compound  symmetry  system  theory  dopant acceptor ionisation energy from the valence-band edge [eV]  depth of the defect's deepest level from the nearer band edge [eV]
In$_2$Al$_2$TeS$_5$  P3$_1$, trigonal  $\mathrm{Be_{Al}}$  r2SCAN, against HSE06's band edges  0.84  0.84